First-principles data

| compound | space group | system | method | remark | result |
|---|---|---|---|---|---|
| trigonal Hf₈In₂C₃N₃ | P-3m1 | - | r2SCAN meta-GGA | - | DOS at the Fermi level (SOC included) 0.21 per eV per atom |
| tetragonal Li₂PtF₆ | P4₂/mnm | at 300 K | r2SCAN meta-GGA | - | phononic part of the thermal conductivity for heat flow along the crystallographic a axis 3.3 W/mK; b-axis lattice thermal conductivity 3.3 W/mK; κ_lat (c axis) 3.0 W/mK |
| Y₂Ti₂O₇(110) (Fd-3m) with an Ag(110) (Fm-3m) overlayer | - | - | r²SCAN+rVV10 | this method failed a lab check: work of separation | work of separation per unit area 0.619 J m-2 |
| BeSiBi2 | I-42d | - | PET-OMAD-S (machine-learned potential) | - | V/N 26.7 Å³ per atom |
| KCdCl3 | Pnma | electrons | HSE06+SOC | - | absolute Seebeck coefficient S(T = 900 K) at doping level N = 1e+18 cm⁻³ -526 μV K⁻¹; absolute Seebeck coefficient S(T = 900 K) at doping level N = 1e+19 cm⁻³ -329 μV K⁻¹; absolute Seebeck coefficient S(T = 900 K) at doping level N = 1e+20 cm⁻³ -148 μV K⁻¹ |
| santarosaite (CuB₂O₄) | - | - | r²SCAN and HSE06 | signs depend on the cell's orientation | piezoelectric strain coefficient d14 1.4 pC/N; piezoelectric strain coefficient d36 1.4 pC/N |
| Mg6GeO8 | Fm-3m | - | evGW0@r²SCAN | - | theoretical E_g^dir 7.440 eV |
| orthorhombic GdYScSbO₇ | Imma | - | HSE06 hybrid DFT | - | theoretical electronic band gap 4.76 eV |
| P63/mmc V2GaC(0001) on R3m InGaZnO4(11-20) | - | - | r²SCAN+rVV10 | - | minimum interfacial distance 1.92 angstrom; interface dipole 0.95 eV |
| tetragonal Ni₂Ge | P4/nmm | - | r2SCAN meta-GGA | - | bulk elastic modulus 180 GPa |
| trigonal ZrTaS₂Te₂ | P3m1 | - | vdW-DF2 | - | theoretical electronic band gap 0.00 eV |
| CaPd4In3 | P4/mmm | - | r2SCAN meta-GGA | - | Ca 3d projected DOS at the Fermi level (states/eV per Ca atom) 0.25; Pd 4d projected DOS at the Fermi level (states/eV per Pd atom) 0.22; In 5s projected DOS at the Fermi level (states/eV per In atom) 0.086; In 5p projected DOS at the Fermi level (states/eV per In atom) 0.42 |
| tetragonal W₃Al₄ | I4/mmm | - | HSE06 hybrid DFT | - | electronic density of states near the Fermi level (within about 0.2 eV) 0.431 states/eV per atom |
| orthorhombic ZnRuGa | Cmcm | - | optB88-vdW | - | electronic density of states near the Fermi level (within about 0.2 eV) 0.454 states/eV per atom |
| orthorhombic Au₂AgSn | Pmmn | - | r2SCAN meta-GGA | - | R at λ = 450 nm 70 %; R at λ = 550 nm 70 %; R at λ = 633 nm 70 %; R at λ = 650 nm 70 % |
| tetragonal La₃Hf | I4/mmm | - | r2SCAN meta-GGA | - | absorption cross section per unit volume of a small sphere in water from 400 to 700 nm 13 μm²/μm³; absorption cross section per unit volume of a small sphere in water from 700 to 1350 nm 3.0 μm²/μm³ |